Calculated properties

crystal; symmetry; method; computed VBM-to-CBM gap of the insulating spin channel [eV]
Au3Ni4YO12; Im-3; r2SCAN+U; 2.20